Crystal	Theory	Result
ZnGa2O4(100) on top of Li3TaO4(001)	r2SCAN+rVV10	d_min (film–substrate) 1.86 angstrom; interface dipole 0.453 eV
MgAl2O4(100) on top of FeAs2(101)	r2SCAN+rVV10	d_min (film–substrate) 1.97 angstrom
NiSi(001) on top of In2O3(100)	r2SCAN+rVV10	d_min (film–substrate) 1.62 angstrom
Pnma Pt3Ge2(001) on Fm-3m PbS(111)	r2SCAN+rVV10	d_min (film–substrate) 2.22 angstrom; interface dipole 1.05 eV
ScSe(100) on top of Zn2SnO4(001) [spinel (100)]	r2SCAN+rVV10	d_min (film–substrate) 1.88 angstrom; interface dipole -0.710 eV
ZrTe3(001) on top of SrGd2O4(001)	r2SCAN+rVV10	d_min (film–substrate) 2.10 angstrom; interface dipole 1.31 eV
Fm-3m Al(110) on Pnma BaH2(100)	r2SCAN+rVV10	d_min (film–substrate) 1.73 angstrom; interface dipole 1.31 eV
WN(0001) on top of BaBr2(001)	r2SCAN+rVV10	d_min (film–substrate) 2.69 angstrom; interface dipole 2.35 eV
LiPd(10-11) on top of CaGa4O7(100)	r2SCAN+rVV10	d_min (film–substrate) 1.86 angstrom; interface dipole -0.57 eV
Pmn21 WTe2(001) on I41/amd GdVO4(100)	r2SCAN+rVV10	d_min (film–substrate) 3.27 angstrom; interface dipole -0.35 eV
Cr3Si(110) on top of Bi2Al4O9(010)	r2SCAN+rVV10	d_min (film–substrate) 1.68 angstrom; interface dipole 0.0538 eV
Mo(110) on top of BiOCl(001)	r2SCAN+rVV10	d_min (film–substrate) 2.52 angstrom
Cu(100) on top of Cu2MgSiS4(010)	r2SCAN+rVV10	d_min (film–substrate) 2.30 angstrom; interface dipole 0.136 eV
InP(100) on top of Si(100)	r2SCAN+rVV10	d_min (film–substrate) 2.24 angstrom
Pnma NiSi(001) on Pca21 HfO2(100)	r2SCAN+rVV10	d_min (film–substrate) 1.72 angstrom; interface dipole 0.303 eV
Pt2Si(112) on top of InGaSb2(100) [zincblende (110)]	r2SCAN+rVV10	d_min (film–substrate) 2.61 angstrom; interface dipole 1.26 eV